W₃Te₂S₄ in C2
functional: r2SCAN+rVV10
conventional cell volume: 378.4 Å³
number of formula units Z: 2